compound & symmetry & case & theory & remark & result & measured \\
\hline
ZrTiSn & - & (001)-oriented film, ≈8-Å-thick layer with the outermost Sn substituted by Si, indices in the ordered crystal's lattice basis & PBEsol+DMFT & - & electronic heat capacity coefficient γ 13.908 mJ/(mol K²) & - \\
Cr3Ge & Pm-3m & - & PBEsol+DMFT & - & electronic heat capacity coefficient γ 23.924 mJ/(mol K²) & - \\
amorphous Ge50Sb15Sn5Te30 & - & - & r2SCAN+rVV10 & a learned potential made the glass & vibrational entropy at 300 K 5.18 k_B per atom; zero-point energy 23.4 meV/atom & - \\
HfSnO3 & No. 148 & - & r2SCAN+rVV10 & - & vibrational entropy (50 K) 13.0 J/(mol K); vibrational entropy (100 K) 36.5 J/(mol K); vibrational entropy (200 K) 81.5 J/(mol K); vibrational entropy (298 K) 118.0 J/(mol K); vibrational entropy (600 K) 195.0 J/(mol K); vibrational entropy (1000 K) 256.5 J/(mol K) & - \\
MgCuP glass (atomic ratio Mg:Cu:P = 56:23:21) & - & - & DFT (r2SCAN) & a learned potential made the glass; the alloy has partly unmixed & vibrational entropy at 300 K 3.64 k_B per atom; zero-point energy 37.3 meV/atom & - \\
PdNi2 & P-3m1 & -0.75% biaxial strain in the (0001) plane & PBEsol+DMFT & - & electronic heat capacity coefficient γ 70.71 mJ/(mol K²) & - \\
ZrGa & No. 141 & - & DFT (r2SCAN) & - & isochoric heat capacity (50 K) 12.0 J/(mol K); isochoric heat capacity (100 K) 31.4 J/(mol K); isochoric heat capacity (200 K) 44.0 J/(mol K); isochoric heat capacity (298 K) 47.0 J/(mol K); isochoric heat capacity (600 K) 49.2 J/(mol K); isochoric heat capacity (1000 K) 49.6 J/(mol K) & - \\
CrTh2N3 & Immm & - & DFT (r2SCAN) & - & energy above hull 0.0 meV/atom; cohesive energy 6.57 eV/atom; states at Fermi level 0.12 per eV per atom; unenhanced Sommerfeld coefficient 1.74 mJ/(mol K²); density 10.55 g/cm³; formation energy with spin-orbit coupling -1.608 eV/atom & density = 10.623 g/cm³ (U2CrN3 type, X-ray density) \\
rock salt TiN & - & - & r2SCAN, harmonic & - & ratio of the lowest phonon gap's upper edge to its lower (1 if there is no gap) by r2SCAN 1.68; zero-point energy by r2SCAN 73.2 meV per atom; vibrational entropy at 298 K by r2SCAN 30.4 J/(mol K) & standard entropy = 30.235 J/(mol K) (single crystal, 298.15 K) \\
MnCu4Zn3 & R-3m & - & DFT (r2SCAN) & - & energy above hull 22 meV/atom; cohesive energy 2.99 eV/atom; states at Fermi level 0.34 per eV per atom; unenhanced Sommerfeld coefficient 6.40 mJ/(mol K²); density 8.29 g/cm³ & - \\
La12Ni5Ga & No. 71 & - & DFT (r2SCAN) & - & energy above hull 8 meV/atom; cohesive energy 4.32 eV/atom; states at Fermi level 0.87 per eV per atom; unenhanced Sommerfeld coefficient 36.9 mJ/(mol K²); density 6.60 g/cm³ & - \\
La2Rh4PdSn3 & No. 115 & - & DFT (r2SCAN) & - & energy above hull 66 meV/atom; cohesive energy 5.09 eV/atom; states at Fermi level 0.52 per eV per atom; unenhanced Sommerfeld coefficient 12.3 mJ/(mol K²); density 9.10 g/cm³; formation energy with spin-orbit coupling -0.734 eV/atom & - \\
FeNi & R-3m & - & PBEsol+DMFT & - & electronic heat capacity coefficient γ 33.66 mJ/(mol K²) & - \\
ThNbC2 & No. 166 & - & PET-MAD, harmonic, at constant volume, on a structure that the potential relaxed and DFT didn't & - & harmonic heat capacity at 298 K by a learned potential 81.2 J/(mol K) & - \\
Ag2NiCr3Se8 & No. 166 & - & DFT (r2SCAN) & - & vibrational entropy (50 K) 57 J/(mol K); vibrational entropy (100 K) 174 J/(mol K); vibrational entropy (200 K) 363 J/(mol K); vibrational entropy (298 K) 490 J/(mol K); vibrational entropy (600 K) 727 J/(mol K); vibrational entropy (1000 K) 903 J/(mol K) & - \\
Ba3Ge2N2 & No. 11 & - & r2SCAN+rVV10 & - & energy above hull 0.0 meV/atom; cohesive energy 4.29 eV/atom; states at Fermi level 0.20 per eV per atom; unenhanced Sommerfeld coefficient 3.22 mJ/(mol K²); density 5.43 g/cm³ & - \\
chalcopyrite CuBS2 & - & - & PET-OMAD-S (machine-learned potential) & - & mean linear thermal expansion coefficient at 300 K 7.118 10⁻⁶/K; mean Grüneisen parameter at 300 K 1.106; heat capacity at constant pressure at 300 K 78.44 J/(mol K); entropy at 298.15 K 81.60 J/(mol K) & - \\
MgIrO4 & No. 14 & - & DFT (r2SCAN) & - & energy above hull 53 meV/atom; cohesive energy 4.82 eV/atom; states at Fermi level 0.10 per eV per atom; unenhanced Sommerfeld coefficient 1.44 mJ/(mol K²); density 7.18 g/cm³; formation energy with spin-orbit coupling -1.472 eV/atom & - \\
Y6RuCu5 & Cmmm & - & DFT (r2SCAN) & - & energy above hull 18 meV/atom; cohesive energy 4.46 eV/atom; states at Fermi level 0.68 per eV per atom; unenhanced Sommerfeld coefficient 19.1 mJ/(mol K²); density 6.40 g/cm³ & - \\
Ag6Ga5Al & No. 12 & - & DFT (r2SCAN) & - & energy above hull 69 meV/atom; cohesive energy 2.88 eV/atom; states at Fermi level 0.31 per eV per atom; unenhanced Sommerfeld coefficient 8.6 mJ/(mol K²); density 8.34 g/cm³ & - \\
La8C3NCl4 & No. 166 & - & DFT (r2SCAN) & - & energy above hull 1 meV/atom; cohesive energy 5.44 eV/atom; states at Fermi level 0.39 per eV per atom; unenhanced Sommerfeld coefficient 14.9 mJ/(mol K²); density 5.82 g/cm³ & - \\
scottyite (BaCu2Si2O7) & - & - & DFT (r2SCAN) & - & vibrational entropy (50 K) 19 J/(mol K); vibrational entropy (100 K) 64 J/(mol K); vibrational entropy (200 K) 152 J/(mol K); vibrational entropy (298 K) 228 J/(mol K); vibrational entropy (600 K) 396 J/(mol K); vibrational entropy (1000 K) 538 J/(mol K) & - \\
TiMnCo4 & No. 216 & - & DFT (r2SCAN) & - & energy above hull 37 meV/atom; cohesive energy 4.68 eV/atom; states at Fermi level 1.03 per eV per atom; unenhanced Sommerfeld coefficient 14.52 mJ/(mol K²); density 7.65 g/cm³ & - \\
Ni5Ag4 & I4/mmm & on the lattice of Pd5Ag4 & PBEsol+DMFT & - & electronic heat capacity coefficient γ 134.46 mJ/(mol K²) & - \\